DFT results

[r2SCAN+D3(BJ)] HfZrVTe4Se2 (P1): cell volume V = 246.1 Å³, number of formula units Z = 1